[DFT-r2SCAN] SrCaF4 (space group R-3m), at 300 K: frequency below which heat is carried in 100 nm grains (50%) = 99 cm-1, frequency below which heat is carried in 100 nm grains (90%) = 261 cm-1
[DFT-r2SCAN] CuZn₅ (space group Pmma, orthorhombic): states at the Fermi level per eV per atom of its element (Cu 3d) = 0.048, states at the Fermi level per eV per atom of its element (Zn 3d) = 0.004
[the study of a defect (r²SCAN, against HSE06's band edges)] triclinic CaSi₂O₅, Fe interstitial (Feᵢ): defect's formation energy in mid-gap, under the growth that favours it = 4.04 eV, interstitial's formation energy in mid-gap, from its element = 4.04 eV
[DFT-r2SCAN] V₂Pd₃ (space group I4/mmm, tetragonal): interband ε2 (0.5 eV) = 93, interband ε2 (0.75 eV) = 73, interband ε2 (1 eV) = 52, interband ε2 (1.25 eV) = 40, interband ε2 (1.5 eV) = 32, interband ε2 (2 eV) = 23
[DFT-r2SCAN] Ti₂SiC MAX phase, (10-11)-oriented surface: work function = 4.3 eV
[DFT-r2SCAN] Pt3As2 (space group C2/c): mean Bader basin volume (Pt) = 18.2 Å³, mean Bader basin volume (As) = 15.5 Å³
[DFT-HSE06] DyIBr2 (space group C2/m) (remark: 4f levels left out): theoretical band gap = 4.2 eV
[vdW-DF-cx] InSbS4 (space group I-4): theoretical smallest direct gap = 1.950 eV
[MACE-MPA-0 (machine-learned potential)] Ba₂IrZnO₆ (space group Fm-3m, cubic), at 6 GPa (remark: not the ground state): volume = 13 Å³ per atom
[r²SCAN with HSE06 band edges] SrV2O6 (space group C2/m), Sr vacancy (remark: The perfect crystal gains by a distortion that a defect or a carrier set off in another calculation, so it is probably unstable at 0 K, and these numbers are for the undistorted form): unpaired electrons (charge +4) = 0.00, unpaired electrons (charge +3) = 1, unpaired electrons (charge +2) = 0.00, unpaired electrons (charge -2) = 0.00
[DFT-r2SCAN] In3Al4P7 (space group R3m), +3.6% uniaxial strain along [1-100], other dimensions held: energy relative to the unstrained cell = 12.66 meV/atom, uniaxial stress, positive in tension = 4.852 GPa
[DFT-r2SCAN] Y4SiSeS2 (space group P2/m): energy of formation = -1.9 eV per atom